First-principles data

With a learned potential, harmonic, on a structure that the potential relaxed and DFT didn't, we obtain for VDy2O5 in Pnma a ratio of the lowest phonon gap's upper edge to its lower (1 if there is no gap) by a learned potential of 1.03, a zero-point energy by a learned potential of 64.9 meV per atom and a vibrational entropy at 298 K by a learned potential of 160.8 J/(mol K). Calculations on Nb4Si3 in C2/c with PET-MAD, harmonic, on a structure that the potential relaxed and DFT didn't yield a ratio of the lowest phonon gap's upper edge to its lower (1 if there is no gap) by a learned potential of 1.13, a zero-point energy by a learned potential of 45.3 meV per atom and a vibrational entropy at 298 K by a learned potential of 173.6 J/(mol K). With PET-MAD, harmonic, on a structure that the potential relaxed and DFT didn't, we obtain for InPd3As3 in Pm a ratio of the lowest phonon gap's upper edge to its lower (1 if there is no gap) by a learned potential of 1, a zero-point energy by a learned potential of 28.3 meV per atom and a vibrational entropy at 298 K by a learned potential of 252.0 J/(mol K). With a learned potential, harmonic, on a structure that the potential relaxed and DFT didn't, we obtain for Cu2LiPS4 in Pmn2_1 a ratio of the lowest phonon gap's upper edge to its lower (1 if there is no gap) by a learned potential of 1.08, a zero-point energy by a learned potential of 48.1 meV per atom and a vibrational entropy at 298 K by a learned potential of 213.6 J/(mol K). With PET-MAD, harmonic, on a structure that the potential relaxed and DFT didn't, we obtain for Y2Zn2O5 in Pnma a ratio of the lowest phonon gap's upper edge to its lower (1 if there is no gap) by a learned potential of 1.09, a zero-point energy by a learned potential of 58.2 meV per atom and a vibrational entropy at 298 K by a learned potential of 199.8 J/(mol K). With PET-MAD, harmonic, on a structure that the potential relaxed and DFT didn't, we obtain for PtZnS2 in P4_2/mmc a ratio of the lowest phonon gap's upper edge to its lower (1 if there is no gap) by a learned potential of 1.54, a zero-point energy by a learned potential of 41.4 meV per atom and a vibrational entropy at 298 K by a learned potential of 117.6 J/(mol K). With PET-OMat, harmonic, on a structure that the potential relaxed and DFT didn't, we obtain for Co2Nb2BaAs4 in Pmna a ratio of the lowest phonon gap's upper edge to its lower (1 if there is no gap) by a learned potential of 1, a zero-point energy by a learned potential of 29.4 meV per atom and a vibrational entropy at 298 K by a learned potential of 322.2 J/(mol K). Calculations on PtBa2SiO6 in Ima2 with PET-MAD, harmonic, on a structure that the potential relaxed and DFT didn't yield a ratio of the lowest phonon gap's upper edge to its lower (1 if there is no gap) by a learned potential of 1.07, a zero-point energy by a learned potential of 67.9 meV per atom and a vibrational entropy at 298 K by a learned potential of 217 J/(mol K). With PET-MAD, harmonic, on a structure that the potential relaxed and DFT didn't, we obtain for Zr3CO4 in P2_1/m a ratio of the lowest phonon gap's upper edge to its lower (1 if there is no gap) by a learned potential of 1, a zero-point energy by a learned potential of 68.6 meV per atom and a vibrational entropy at 298 K by a learned potential of 140.8 J/(mol K). With PET-OMat, harmonic, on a structure that the potential relaxed and DFT didn't, we obtain for BaPbCr2O5 in P2 a ratio of the lowest phonon gap's upper edge to its lower (1 if there is no gap) by a learned potential of 1, a zero-point energy by a learned potential of 58.5 meV per atom and a vibrational entropy at 298 K by a learned potential of 204.3 J/(mol K). With a learned potential, harmonic, on a structure that the potential relaxed and DFT didn't, we obtain for Ti9Ta3Sn3C8As3 in Pm a ratio of the lowest phonon gap's upper edge to its lower (1 if there is no gap) by a learned potential of 1.46, a zero-point energy by a learned potential of 61.8 meV per atom and a vibrational entropy at 298 K by a learned potential of 577 J/(mol K). With PET-MAD, harmonic, on a structure that the potential relaxed and DFT didn't, we obtain for Ti2Ge2O5 in P-4m2 a ratio of the lowest phonon gap's upper edge to its lower (1 if there is no gap) by a learned potential of 1, a zero-point energy by a learned potential of 64.6 meV per atom and a vibrational entropy at 298 K by a learned potential of 177.3 J/(mol K). With PET-MAD, harmonic, on a structure that the potential relaxed and DFT didn't, we obtain for Rh3TaGe3 in Pnma a ratio of the lowest phonon gap's upper edge to its lower (1 if there is no gap) by a learned potential of 1, a zero-point energy by a learned potential of 29.9 meV per atom and a vibrational entropy at 298 K by a learned potential of 240.1 J/(mol K). With a learned potential, harmonic, on a structure that the potential relaxed and DFT didn't, we obtain for In8ZnY7Te16 in R-3m (element: Zn) a ratio of the lowest phonon gap's upper edge to its lower (1 if there is no gap) by a learned potential of 1, a zero-point energy by a learned potential of 16.8 meV per atom, a vibrational entropy at 298 K by a learned potential of 1565 J/(mol K) and a mean frequency of Zn's vibrations by a learned potential of 48 cm⁻¹. With a learned potential, harmonic, on a structure that the potential relaxed and DFT didn't, we obtain for NiTa11Si4 in P-1 a ratio of the lowest phonon gap's upper edge to its lower (1 if there is no gap) by a learned potential of 1.53, a zero-point energy by a learned potential of 36.3 meV per atom and a vibrational entropy at 298 K by a learned potential of 509 J/(mol K). With PET-MAD, harmonic, on a structure that the potential relaxed and DFT didn't, we obtain for GaLa3P4 in P2_1/m a ratio of the lowest phonon gap's upper edge to its lower (1 if there is no gap) by a learned potential of 1.03, a zero-point energy by a learned potential of 31.6 meV per atom and a vibrational entropy at 298 K by a learned potential of 272.0 J/(mol K).